Simulation summary

Hf2ZrNb2N5 in R3m
functional: DFT (PBEsol)
cell volume (hexagonal axes): 332.3 Å³
number of atoms in the cell: 30

VO in C2/m
functional: r²SCAN+U
cell volume (Z = 10): 213.0 Å³

LuTiNO2 in I212121
functional: MACE-MPA-0+D3(BJ) (machine-learned potential)
cell volume: 226.6 Å³
number of atoms in the cell: 20

TaPtSi in Pnma
functional: DFT (PBEsol)
cell volume: 179.0 Å³
number of atoms in the cell: 12

La2NiLiSb4 in P-4m2
functional: PET-OMat-S (machine-learned potential)
cell volume: 200.0 Å³
number of formula units Z: 1

rock-salt NaF in Fm-3m
functional: r²SCAN+rVV10
cell volume (8 atoms): 95.52 Å³

Hf2Si2SeS in P4mm
functional: r2SCAN meta-GGA
cell volume: 104.4 Å³
number of atoms in the cell: 6
volume per atom: 17.40 Å³

hcp Cu in P63/mmc
functional: ADP (force field)
cell volume: 23.55 Å³
number of atoms in the cell: 2
volume per atom: 11.78 Å³

Ga2NP in R3m
functional: DFT (PBEsol)
cell volume (hexagonal axes, 12 atoms): 186.5 Å³

PtTiSi2 in Pmn21
functional: DFT (PBEsol)
cell volume (8 atoms): 121.0 Å³
volume per atom: 15.12 Å³

LuMn4Al8 in I4/mmm
functional: revPBE
cell volume: 379.2 Å³
number of formula units Z: 2
volume per atom: 14.58 Å³

Ga2Sn in I41/amd
functional: r2SCAN meta-GGA
cell volume: 258.2 Å³
number of formula units Z: 4